{"compound": "PbCu12Zn5Ge6Se24", "space_group": "C2", "method": "HSE", "unit cell volume (Z = 2) [Å³]": 2171}
{"compound": "cerium thorium oxide CeTh3O8", "space_group": "I4/mmm", "method": "r²SCAN", "unit cell volume (Z = 2) [Å³]": 344.4}
{"compound": "Sr2Cu2MgO2Se2", "space_group": "I4/mmm", "method": "GGA-PBEsol", "unit cell volume (18 atoms) [Å³]": 293.2}
{"compound": "bismuth gallium fluoride BiGaF8", "space_group": "C2/m", "method": "HSE06+D3", "unit cell volume (20 atoms) [Å³]": 276.6}
{"compound": "scandium ruthenium carbide ScRuC2", "space_group": "P4/nmm", "method": "SevenNet-0 (machine-learned potential)", "unit cell volume [Å³]": 93.01, "number of atoms in the cell": 8}
{"compound": "holmium cobalt oxide HoCoO3", "space_group": "Pnma", "method": "MS2", "unit cell volume (Z = 4) [Å³]": 201.2}
{"compound": "CeCu4Ga", "space_group": "Cmmm", "method": "r²SCAN", "unit cell volume (12 atoms) [Å³]": 188.2}
{"compound": "Y5ZnAl4 intermetallic", "space_group": "P4/mmm", "method": "r²SCAN", "unit cell volume (Z = 1) [Å³]": 232.4}
{"compound": "CGeSi14", "space_group": "P-42m", "method": "GGA-PBE", "unit cell volume [Å³]": 305.3, "number of atoms in the cell": 16}
{"compound": "Ag3ZnIn3 intermetallic", "space_group": "P63/mmc", "method": "GGA-PBEsol", "unit cell volume [Å³]": 277.7, "number of atoms in the cell": 14}
{"compound": "Zr5Rh4Co", "space_group": "P4/mmm", "method": "GGA-PBEsol", "unit cell volume [Å³]": 168.8, "number of formula units Z": 1}
{"compound": "CaLa2Cd3 intermetallic", "space_group": "P4/mmm", "method": "HSE", "unit cell volume (Z = 1) [Å³]": 181.4}
{"compound": "titanium zinc indium nitride Ti4ZnInN2", "space_group": "P-6m2", "method": "r²SCAN+rVV10+SOC", "unit cell volume [Å³]": 108.2, "number of atoms in the cell": 8}
{"compound": "potassium iridium sulfide KIrS2", "space_group": "P-3m1", "method": "PET-MAD-S 1.6 (machine-learned potential)", "unit cell volume [Å³]": 81.21, "number of atoms in the cell": 4}
{"compound": "Be2AlRh3 intermetallic", "space_group": "P-3m1", "method": "GGA-PBEsol", "unit cell volume [Å³]": 68.44, "number of formula units Z": 1}
{"compound": "tantalum nitride Ta3N4", "space_group": "Pnma", "method": "r²SCAN", "unit cell volume (28 atoms) [Å³]": 288.1, "volume per atom [Å³]": 10.29}